Simulation summary

Compound  Symmetry  Functional  Unit cell volume (hexagonal axes) [Å³]  Number of atoms in the cell
NiFe  R-3m  PBEsol  64.50  6